1. MgVRu2 [P4/mmm]: r2SCAN 450 nm reflectance 61 %, 550 nm reflectance 59 %, 633 nm reflectance 58 %, 650 nm reflectance 58 %
2. ZrTaAlC [P-6m2]: r2SCAN 450 nm reflectance 46 %, 550 nm reflectance 46 %, 633 nm reflectance 45 %, 650 nm reflectance 46 %
3. L21 Ni2NbAl: r2SCAN 450 nm reflectance 50 %, 550 nm reflectance 47 %, 633 nm reflectance 44 %, 650 nm reflectance 46 %
4. Ba3GaAlGe2 [Imm2]: r2SCAN 450 nm reflectance 45 %, 550 nm reflectance 42 %, 633 nm reflectance 43 %, 650 nm reflectance 43 %
5. CaMg3Ag [Cmmm]: r2SCAN 450 nm reflectance 77 %, 550 nm reflectance 78 %, 633 nm reflectance 80 %, 650 nm reflectance 80 %
6. Ca2MnAlO5 [Ima2]: r2SCAN+U 450 nm reflectance 7 %, 550 nm reflectance 13 %, 633 nm reflectance 12 %, 650 nm reflectance 12 %
7. Mg3PdAg2 [P-3m1]: r2SCAN 450 nm reflectance 70 %, 550 nm reflectance 63 %, 633 nm reflectance 76 %, 650 nm reflectance 79 %
8. Sr4Fe3InO12 [Im-3m]: r2SCAN+U 450 nm reflectance 39 %, 550 nm reflectance 21 %, 633 nm reflectance 16 %, 650 nm reflectance 16 %
9. Dy3Se4 [I-43d]: r2SCAN 450 nm reflectance 26 %, 550 nm reflectance 19 %, 633 nm reflectance 22 %, 650 nm reflectance 22 %
10. ZrWRh6 [P4/mmm]: r2SCAN 450 nm reflectance 63 %, 550 nm reflectance 65 %, 633 nm reflectance 66 %, 650 nm reflectance 66 %
11. Ti5NbGa4 [P4/mmm]: r2SCAN 450 nm reflectance 52 %, 550 nm reflectance 54 %, 633 nm reflectance 58 %, 650 nm reflectance 58 %
12. ErCoGe2 [Cmcm]: r2SCAN 450 nm reflectance 41 %, 550 nm reflectance 38 %, 633 nm reflectance 42 %, 650 nm reflectance 44 %
13. Hf2RhAu6 [C2/m]: r2SCAN 450 nm reflectance 50 %, 550 nm reflectance 51 %, 633 nm reflectance 52 %, 650 nm reflectance 53 %
14. NbMnRhGa [F-43m]: r2SCAN 450 nm reflectance 53 %, 550 nm reflectance 56 %, 633 nm reflectance 56 %, 650 nm reflectance 54 %
15. RhH [Fm-3m]: r2SCAN 450 nm reflectance 49 %, 550 nm reflectance 67 %, 633 nm reflectance 68 %, 650 nm reflectance 68 %
16. Sc3IrAg2 [Cmmm]: r2SCAN 450 nm reflectance 31 %, 550 nm reflectance 41 %, 633 nm reflectance 51 %, 650 nm reflectance 52 %
17. AgAuSb4 [P2/m]: r2SCAN+rVV10 450 nm reflectance 84 %, 550 nm reflectance 82 %, 633 nm reflectance 81 %, 650 nm reflectance 81 %
18. Pd4Pt3Cu2 [C2/m]: r2SCAN 450 nm reflectance 66 %, 550 nm reflectance 71 %, 633 nm reflectance 74 %, 650 nm reflectance 74 %
19. Cu13Al3 [Amm2]: r2SCAN 450 nm reflectance 52 %, 550 nm reflectance 57 %, 633 nm reflectance 84 %, 650 nm reflectance 86 %
20. Mg4IrBi [C2/c]: r2SCAN 450 nm reflectance 46 %, 550 nm reflectance 44 %, 633 nm reflectance 46 %, 650 nm reflectance 47 %
21. SrCu2SiP [I4mm]: r2SCAN 450 nm reflectance 39 %, 550 nm reflectance 39 %, 633 nm reflectance 40 %, 650 nm reflectance 40 %
22. IrZn [C2/m]: r2SCAN 450 nm reflectance 59 %, 550 nm reflectance 56 %, 633 nm reflectance 56 %, 650 nm reflectance 56 %
23. RhSn4 [Ccce]: r2SCAN 450 nm reflectance 64 %, 550 nm reflectance 63 %, 633 nm reflectance 62 %, 650 nm reflectance 61 %
24. La3MgCu2 [P4/mmm]: r2SCAN 450 nm reflectance 57 %, 550 nm reflectance 54 %, 633 nm reflectance 59 %, 650 nm reflectance 60 %